Calculated properties

Rh / HISS / density of electronic states g(E) within roughly 0.4 eV on either side of the Fermi level: 0.827 states/eV per atom
MgCu₂SnTe₄ [P4̄2m], v_Cu⁰ center, 32-atom supercell / DFT-HSE06 / density of electronic states g(E) within roughly 0.4 eV on either side of the Fermi level: 0.324 states/eV per atom
CdSnSe2 [C2/m] / DFT-PBEsol / density of electronic states g(E) within roughly 0.4 eV on either side of the Fermi level: 0.186 states/eV per atom
TiNi₅Cu₂ [I4/mmm], v_Cu⁰ center, 32-atom supercell / DFT-PBEsol / density of electronic states g(E) within roughly 0.4 eV on either side of the Fermi level: 0.944 states/eV per atom